Crystal, Space group, System, Theory, Remark, Result, measured
Fe3Ni intermetallic, No. 123, (110) facet, DFT (r2SCAN), -, surface energy 2.58 J/m², -
CdI2-type hafnium(IV) selenide, -, -, rev-vdW-DF2, -, volume 24.8 Å³ per atom, -
Ta4Mo3Fe, Pmmm, -, DFT (r2SCAN), -, net moment 0.00 μB per atom, -
hafnium gold carbide Hf2AuC, No. 194, -, DFT (r2SCAN), -, resistivity times mean free path along worst axis 15.0 ×10⁻¹⁶ Ω m², -
strontium bismuth oxide SrBiO3, No. 14, -, hybrid DFT (HSE06), -, calculated least direct gap 2.26 eV; density 7.45 g/cm³; energy above competing phases 11 meV/atom, -
calcium magnesium gallium nitride CaMg2Ga2N4, No. 8, at 600 K, DFT (r2SCAN), -, lattice thermal conductivity within one 100 nm grain (a) 2.6 W/(m K); lattice thermal conductivity within one 100 nm grain (b) 5.5 W/(m K); lattice thermal conductivity within one 100 nm grain (c) 3.0 W/(m K), -
calcium yttrium selenide Ca4YSe5, No. 139, -, the RPA on formation and cohesion (on r²SCAN's orbitals), -, formation energy by the RPA -2.21 eV per atom; cohesive energy by the RPA 4.44 eV per atom, -
Bi2Ti2O7, C2/m, interstitial O, r²SCAN with HSE06 band edges, further charges may be stable, transition level above valence band (0/-1) 0.80 eV; transition level below conduction band (0/-1) 3.06 eV; transition level above valence band (-1/-2) 0.81 eV; transition level below conduction band (-1/-2) 3.04 eV, -
BaSr2Bi2, P-3m1, -, r²SCAN and r²SCAN+rVV10, -, electronic permittivity 7.89; ionic permittivity 6.03; refractive index 2.81; birefringence 0.108; reflectance below the gap 0.226; electronic polarisability 36.4 Å³ per formula unit, -
FeO, C2/c, "(111) surface, ending in O over 2 Fe", r²SCAN+U, -, calculated gap at face 1.44 eV, -
Ca3La2Rh2 intermetallic, No. 12, -, DFT (r2SCAN), -, colour CIELAB (L*) 77; colour CIELAB (a*) 1; colour CIELAB (b*) 5; colour CIELAB (C*) 5, -
Na2ZnV2O7, P-421m, -, DFT (r2SCAN), -, "electrons per atom (filled shells, Zn 3d) 9.9; band centre from the valence band top (filled shells, Zn 3d) -3.95 eV; electrons per atom (filled shells, V 3d) 3.0; band centre from the valence band top (filled shells, V 3d) -3.08 eV; electrons per atom (filled shells, O 2p) 4.9; band centre from the valence band top (filled shells, O 2p) -2.14 eV", -
sodium vanadium oxide Na3V5O12, No. 2, -, r²SCAN+U, -, density 3.64 g/cm³; energy above competing phases -26 meV/atom, -
"SnO2(100) with a Na2HgO2(110) overlayer, coincidence cell 3", -, -, r²SCAN+rVV10, -, work of separation 0.740 J/m²; shortest distance across 2.06 Å; interface dipole -1.67 eV, -
Ti3Pd2Al intermetallic, No. 65, -, DFT (r2SCAN), -, mean Bader basin volume (Ti) 11.5 Å³; mean Bader basin volume (Pd) 22.6 Å³; mean Bader basin volume (Al) 14.1 Å³, -
nickel platinum germanide Ni6Pt2Ge, No. 12, -, DFT (r2SCAN), -, field gradient Vzz (Ge) 7.92 ×10²¹ V/m²; field gradient's asymmetry (Ge) 0.58; quadrupole coupling size (Ge) 37.5 MHz; highest NQR line (Ge) 6.08 MHz, -
CrIr3Ru2 intermetallic, No. 38, -1% uniaxial strain along [010], DFT (r2SCAN), -, longest distance from Ru to its first shell of neighbours 2.738 Å; mean transverse strain 0.230 %, -
palladium monoselenide, No. 135, "native palladium interstitial, in the growth that favours it most", r²SCAN with HSE06 band edges, further charges may be stable, formation energy with Fermi level in mid gap 1.20 eV, -
barium hafnium oxide Ba5Hf4O13, No. 139, -1% uniaxial strain along [001], DFT (r2SCAN), -, calculated band gap 4.15 eV, -
PbFBr, No. 63, started as P21/m, hybrid DFT (HSE06), -, calculated band gap 3.75 eV, -
CsRbHCl, R3m, "+1.6% biaxial strain in the (0001) plane, other dimensions held", DFT (PBEsol), -, "energy relative to the unstrained cell 1.393 meV/atom; mean in-plane stress, positive in tension 0.405 GPa", -
lead tin telluride PbSn3Te4, No. 65, electrons in the conduction band, HSE06 + spin-orbit coupling, -, "highest power factor over relaxation time (with a coefficient of at least 100 microvolt per K, 300 K) 2.4 ×10¹⁰ W/(m K² s); highest power factor over relaxation time (with a coefficient of at least 100 microvolt per K, 600 K) 48 ×10¹⁰ W/(m K² s)", -
Y3Cu2Zn intermetallic, No. 164, -, DFT (r2SCAN), -, bulk modulus 71 GPa, -
dichloroquinacridone, No. 2, -, r²SCAN+rVV10, -, mean Bader charge (C) 0.20 e; mean Bader charge (H) 0.17 e; mean Bader charge (O) -1.23 e; mean Bader charge (N) -1.36 e; mean Bader charge (Cl) -0.25 e, -
Ag2CdSiO4, I-4, -, hybrid DFT (HSE06), -, calculated least direct gap 2.19 eV; density 6.44 g/cm³; energy above competing phases 78 meV/atom, -
Pd9Pt2Au intermetallic, No. 123, -, DFT (r2SCAN), -, calculated band gap with spin-orbit coupling 0.00 eV, -
YAlTeO6, No. 163, aluminum antisite on the yttrium site, r²SCAN with HSE06 band edges, further charges may be stable, zero phonon line (electron capture at charge +1) 4.41 eV; relaxation energy (electron capture at charge +1) 1.34 eV; mean phonon energy (electron capture at charge +1) 61 meV; lower bound on the Huang Rhys factor (electron capture at charge +1) 21.8; classical barrier to nonradiative capture (electron capture at charge +1) 1.75 eV; emission peak if radiative (electron capture at charge +1) 3.07 eV, -
frankdicksonite (barium difluoride), -, started as fluorite, BLYP, -, energy of formation -4.06 eV per atom, "formation enthalpy -1207.1 kJ/mol, or -4.1703 eV/atom (298 K)"
barium strontium lead oxide BaSrPb2O6, No. 121, -, MACE-MPA-0 (machine-learned potential), doubtful: the cell and its end members may not have kept one structure, energy of mixing from BaPbO3 and SrPbO3 in the I4/mcm structure 1.988 meV/atom, -
nickel palladium telluride Ni2PdTe2, No. 15, -, DFT (r2SCAN), -, quadrupole coupling size (Pd) 99.9 MHz; highest NQR line (Pd) 27.7 MHz; field gradient Vzz (Te) -11.8 ×10²¹ V/m²; field gradient's asymmetry (Te) 0.71, -
C12H16F6N2O4V2, No. 2, -, r²SCAN+rVV10 shifted to the HSE06 gap, -, onset of direct absorption at 1 per μm 2.99 eV; calculated onset above band gap 0.04 eV; onset of direct absorption at 10 per μm 4.80 eV; direct absorption at 589 nm 0.00 per μm; efficiency of an ideal solar cell 0.5 μm thick by direct absorption 0.8 %, -
HfSn4Se9Te, P3m1, -, r²SCAN+rVV10, -, lowest optical phonon at the zone centre (negative if imaginary) 11.80 cm⁻¹, -